Within AFQMC on cohesion (against r2SCAN), ZrNF [P21/c] is found to have a correction by AFQMC to the cohesive energy of 0.16 eV per atom.
Within r2SCAN meta-GGA, tetragonal Ga10 Ir1 La2 [I4/mmm] is found to have a states at the Fermi level of 0.29 per eV per atom.
Within DFT (PBEsol), rhombohedral Li2 Na1 Sb1 [R3m] (at the lattice parameters of NaLi₂As) is found to have a mean distance to the nearest neighbour of 2.658 Å and a mean distance from the Sb site to its 10 nearest neighbours of 2.831 Å.
BaCuSnP [P4/nmm] was studied in r2SCAN+rVV10, where its interband ε2 (0.5 eV) equals 25, its interband ε2 (0.75 eV) equals 6.8, its interband ε2 (1 eV) equals 4.3, its interband ε2 (1.25 eV) equals 4.0, its interband ε2 (1.5 eV) equals 11 and its interband ε2 (2 eV) equals 3.9.